CaLa$_2$TiO$_6$ [R3] by MACE-MPA-0+D3(BJ) (machine-learned potential) → cell volume V (hexagonal axes, Z = 3) 409.2 Å³
SnPb$_4$C$_3$Ge$_2$ [P3m1] by DFT (PBEsol) → conventional cell volume (Z = 1) 219.2 Å³, volume per atom 21.93 Å³
Y$_5$GaN$_6$ [P-6m2] by DFT (r2SCAN) → conventional cell volume 195.8 Å³, number of atoms in the cell 12, volume per atom 16.31 Å³
Fe$_3$O$_2$(O$_2$)$_3$ [R-3m] by r2SCAN+U → cell volume (hexagonal axes, Z = 3) 357.4 Å³
TiVMnNi [P4mm] by DFT (PBEsol) → unit cell volume (Z = 1) 48.79 Å³, volume per atom 12.20 Å³
Li$_7$Ge$_2$ [Cmmm] by DFT (r2SCAN) → unit cell volume (36 atoms) 540.4 Å³
orthorhombic PtSi [Pnma] by PET-OMAD-S (machine-learned potential) → volume of the unit cell (Z = 4) 118.9 Å³
CoNi$_2$Si$_6$ [P-3m1] by DFT-LDA → volume of the conventional unit cell 111.5 Å³, number of formula units Z 1
Hg$_2$Mn$_3$O$_5$ [I4/mmm] by MACE-MPA-0 (machine-learned potential) → cell volume (20 atoms) 309.8 Å³
TiNbSi$_4$ [F222] by PET-OMat-S (machine-learned potential) → volume of the unit cell 348.1 Å³, number of atoms in the cell 24
C [I4/mmm] by vdW-DF3-opt2 → unit cell volume (4 atoms) 28.15 Å³
KTl$_3$F$_4$ [Pm] by DFT (r2SCAN) → cell volume 169.4 Å³, number of atoms in the cell 8, volume per atom 21.17 Å³
NaRhTiO$_4$ [Cmc2$_1$] by DFT (r2SCAN) → unit cell volume (Z = 4) 293.7 Å³
La2AuGe [Fm-3m] by mBEEF → unit cell volume 422.3 Å³, number of atoms in the cell 16
C$_7$H$_6$N$_6$O$_6$ [P-1] by r2SCAN+rVV10 → volume of the unit cell (50 atoms) 476.5 Å³, volume per atom 9.530 Å³
Zn$_2$In$_2$S$_5$ [R3m] by optB86b-vdW → volume of the conventional unit cell (hexagonal axes, 27 atoms) 597.2 Å³
Mo$_2$TiTe$_6$ [R-3] by rVV10 → conventional cell volume (hexagonal axes) 729.4 Å³, number of atoms in the cell 27, volume per atom 27.01 Å³
Rh$_2$PdSb [I4/mmm] by DFT-LDA → unit-cell volume 119.0 Å³, number of atoms in the cell 8
WMo$_2$Ru$_2$ [Fmm2] by DFT (r2SCAN) → unit-cell volume 303.5 Å³, number of atoms in the cell 20, volume per atom 15.17 Å³
Sn3S [R-3c] by MS1 → unit cell volume (hexagonal axes) 616.5 Å³, number of atoms in the cell 24
cubic Y$_2$O$_3$ [Ia-3] by vdW-DF-cx → volume of the conventional unit cell 1190 Å³, number of formula units Z 16
Co$_2$B [I4/mcm] by DFT (r2SCAN) → unit-cell volume 103.1 Å³, number of formula units Z 4
Ti$_2$SiS$_5$ [C2/m] by r2SCAN+rVV10 → unit-cell volume (Z = 8) 1216 Å³
MgGeO$_2$ [R-3m] by PET-OMAD-S (machine-learned potential) → cell volume (hexagonal axes) 134.6 Å³, number of formula units Z 3